| Formula | Symmetry | Theory | Remark | Result |
|---|---|---|---|---|
| BaSrMgP2 | Cmc21, No. 36 | r2SCAN + spin-orbit coupling | - | S (undoped, τ ∝ 1/DOS, 900 K) -567 μV K⁻¹ |
| SrSn3Te4 | P4/mmm, No. 123 | HSE06 + spin-orbit coupling | - | S (undoped, τ ∝ 1/DOS, 300 K) 198 μV K⁻¹; S (undoped, τ ∝ 1/DOS, 600 K) 46 μV K⁻¹ |
| Sn3As4 | P-43m, No. 215 | HSE06 + spin-orbit coupling | - | S (undoped, τ ∝ 1/DOS, 600 K) -848 μV K⁻¹; S (undoped, τ ∝ 1/DOS, 900 K) -554 μV K⁻¹ |
| Cu4SiP8 | I41/a, No. 88 | HSE06 + spin-orbit coupling | - | S (undoped, τ ∝ 1/DOS, 900 K) -388 μV K⁻¹ |
| Bi2MgTe4 | R-3m, No. 166 | r2SCAN + spin-orbit coupling | The undoped crystal's own electrons and holes change the coefficient by 10 μV/K or more up to 10¹⁸ per cm³ at 300 K, up to 10¹⁹ at 600 K and up to 10²⁰ at 900 K, and the second set's often at heavier doping and lower temperature too. Those values, of which some even have their sign reversed, hang on the gap, and on giving electrons and holes the same relaxation time. r2SCAN usually makes a gap too narrow. HSE06 gives these bands a gap of 0.16 eV | S (undoped, τ ∝ 1/DOS, 300 K) -117 μV K⁻¹; S (undoped, τ ∝ 1/DOS, 600 K) -89 μV K⁻¹; S (undoped, τ ∝ 1/DOS, 900 K) -67 μV K⁻¹ |
| BaCa2Bi2 | P-3m1, No. 164 | HSE06 + spin-orbit coupling | - | S (undoped, τ ∝ 1/DOS, 900 K) -218 μV K⁻¹ |
| Pd3PtS4 | P42/m, No. 84 | HSE06 + spin-orbit coupling | - | S (undoped, τ ∝ 1/DOS, 600 K) -587 μV K⁻¹; S (undoped, τ ∝ 1/DOS, 900 K) -386 μV K⁻¹ |
| Ca3Ga2P4 | C2/c, No. 15 | r2SCAN + spin-orbit coupling | - | S (undoped, τ ∝ 1/DOS, 900 K) 699 μV K⁻¹ |
| CaP2 | P21/c | r2SCAN + spin-orbit coupling | The undoped crystal's own electrons and holes change the coefficient by 10 μV/K or more up to 10¹⁸ per cm³ at 900 K, and the second set's often at heavier doping and lower temperature too. Those values hang on the gap, and on giving electrons and holes the same relaxation time. r2SCAN usually makes a gap too narrow. HSE06 gives these bands a gap of 1.52 eV | S (undoped, τ ∝ 1/DOS, 600 K) 532 μV K⁻¹; S (undoped, τ ∝ 1/DOS, 900 K) 362 μV K⁻¹ |
| anti-Ruddlesden–Popper Ca4Bi2O | - | r2SCAN + spin-orbit coupling | The undoped crystal's own electrons and holes change the coefficient by 10 μV/K or more up to 10¹⁸ per cm³ at 900 K, and the second set's often at heavier doping and lower temperature too. Those values hang on the gap, and on giving electrons and holes the same relaxation time. r2SCAN usually makes a gap too narrow. HSE06 gives these bands a gap of 0.87 eV | S (undoped, τ ∝ 1/DOS, 300 K) -219 μV K⁻¹; S (undoped, τ ∝ 1/DOS, 600 K) -126 μV K⁻¹; S (undoped, τ ∝ 1/DOS, 900 K) -71 μV K⁻¹ |
| ScAl3C3 | P63/mmc | HSE06 + spin-orbit coupling | - | S (undoped, τ ∝ 1/DOS, 600 K) 294 μV K⁻¹; S (undoped, τ ∝ 1/DOS, 900 K) 187 μV K⁻¹ |
| ordered InAs0.5P0.5 | I-42d, No. 122 | HSE06 + spin-orbit coupling | - | S (undoped, τ ∝ 1/DOS, 600 K) -717 μV K⁻¹; S (undoped, τ ∝ 1/DOS, 900 K) -465 μV K⁻¹ |
| BaSrSn | Pnma, No. 62 | r2SCAN + spin-orbit coupling | The undoped crystal's own electrons and holes change the coefficient by 10 μV/K or more up to 10¹⁹ per cm³ at 600 K and up to 10²⁰ at 900 K, and the second set's often at heavier doping and lower temperature too. Those values, of which some even have their sign reversed, hang on the gap, and on giving electrons and holes the same relaxation time. r2SCAN usually makes a gap too narrow. HSE06 gives these bands a gap of 0.33 eV | S (undoped, τ ∝ 1/DOS, 300 K) -316 μV K⁻¹; S (undoped, τ ∝ 1/DOS, 600 K) -134 μV K⁻¹; S (undoped, τ ∝ 1/DOS, 900 K) -76 μV K⁻¹ |
| stephanite (Ag5SbS4) | - | HSE06 + spin-orbit coupling | - | S (undoped, τ ∝ 1/DOS, 900 K) -838 μV K⁻¹ |
| BiAuOS | C2/m, No. 12 | r2SCAN + spin-orbit coupling | The undoped crystal's own electrons and holes change the coefficient by 10 μV/K or more up to 10²⁰ per cm³ at 300 K, up to 10²⁰ at 600 K and up to 10²⁰ at 900 K, and the second set's often at heavier doping and lower temperature too. Those values hang on the overlap, and on giving electrons and holes the same relaxation time. r2SCAN can close a real gap. HSE06 gives these bands a gap of 0.03 eV | S (undoped, τ ∝ 1/DOS, 300 K) -43 μV K⁻¹; S (undoped, τ ∝ 1/DOS, 600 K) -50 μV K⁻¹; S (undoped, τ ∝ 1/DOS, 900 K) -46 μV K⁻¹ |
| Ag2HgSiS4 | I-42m | r2SCAN + spin-orbit coupling | The undoped crystal's own electrons and holes change the coefficient by 10 μV/K or more up to 10¹⁹ per cm³ at 900 K, and the second set's often at heavier doping and lower temperature too. Those values hang on the gap, and on giving electrons and holes the same relaxation time. r2SCAN usually makes a gap too narrow. HSE06 gives these bands a gap of 1.53 eV | S (undoped, τ ∝ 1/DOS, 600 K) -652 μV K⁻¹; S (undoped, τ ∝ 1/DOS, 900 K) -428 μV K⁻¹ |
| AuAlTe | C2/m, No. 12 | HSE06 + spin-orbit coupling | - | S (undoped, τ ∝ 1/DOS, 300 K) 8 μV K⁻¹; S (undoped, τ ∝ 1/DOS, 600 K) 24 μV K⁻¹; S (undoped, τ ∝ 1/DOS, 900 K) 37 μV K⁻¹ |
| SrCuP | P63/mmc, No. 194 | HSE06 + spin-orbit coupling | - | S (undoped, τ ∝ 1/DOS, 300 K) 556 μV K⁻¹; S (undoped, τ ∝ 1/DOS, 600 K) 312 μV K⁻¹; S (undoped, τ ∝ 1/DOS, 900 K) 228 μV K⁻¹ |
| ordered ZnTe0.25Se0.75 | R3m, No. 160 | r2SCAN + spin-orbit coupling | The undoped crystal's own electrons and holes change the coefficient by 10 μV/K or more up to 10¹⁸ per cm³ at 900 K, and the second set's often at heavier doping and lower temperature too. Those values hang on the gap, and on giving electrons and holes the same relaxation time. r2SCAN usually makes a gap too narrow. HSE06 gives these bands a gap of 1.24 eV | S (undoped, τ ∝ 1/DOS, 600 K) -640 μV K⁻¹ |
| Hf2N2Se | P63/mmc | r2SCAN + spin-orbit coupling | The undoped crystal's own electrons and holes change the coefficient by 10 μV/K or more up to 10¹⁸ per cm³ at 900 K, and the second set's often at heavier doping and lower temperature too. Those values hang on the gap, and on giving electrons and holes the same relaxation time. r2SCAN usually makes a gap too narrow | S (undoped, τ ∝ 1/DOS, 900 K) -132 μV K⁻¹ |
| Zn2Si2AsP3 | C2, No. 5 | HSE06 + spin-orbit coupling | - | S (undoped, τ ∝ 1/DOS, 900 K) -223 μV K⁻¹ |
| orthorhombic BaCu2S2 | - | r2SCAN + spin-orbit coupling | - | S (undoped, τ ∝ 1/DOS, 900 K) -137 μV K⁻¹ |
| SrGa2As2 | P2/m, No. 10 | r2SCAN + spin-orbit coupling | The undoped crystal's own electrons and holes change the coefficient by 10 μV/K or more up to 10¹⁹ per cm³ at 900 K, and the second set's often at heavier doping and lower temperature too. Those values hang on the gap, and on giving electrons and holes the same relaxation time. r2SCAN usually makes a gap too narrow. HSE06 gives these bands a gap of 0.83 eV | S (undoped, τ ∝ 1/DOS, 300 K) -891 μV K⁻¹; S (undoped, τ ∝ 1/DOS, 600 K) -451 μV K⁻¹; S (undoped, τ ∝ 1/DOS, 900 K) -264 μV K⁻¹ |
| Ba3AsN | C2/m, No. 12 | r2SCAN + spin-orbit coupling | - | S (undoped, τ ∝ 1/DOS, 600 K) 496 μV K⁻¹; S (undoped, τ ∝ 1/DOS, 900 K) 275 μV K⁻¹ |